r2SCAN predicts that Y3Zn3Al2 in Cmcm has a magnetic moment of 0.05 μB/atom.
r²SCAN+rVV10 predicts that GdSbTe3 in R3m has a magnetic moment of 0.00 μB/atom.